Simulation summary

BSn3Zr5 (P63/mcm) / DFT (r2SCAN) / density: 7.40 g/cm3 / signed distance to the hull of all other phases (positive above): -32 meV per atom / crystal binding energy relative to isolated atoms: 5.68 eV atom⁻¹ / DOS at the Fermi level: 0.54 per eV per atom
Ca8FeY (P-3m1) / DFT (r2SCAN) / density: 1.98 g/cm3 / signed distance to the hull of all other phases (positive above): 15 meV per atom / crystal binding energy relative to isolated atoms: 2.53 eV atom⁻¹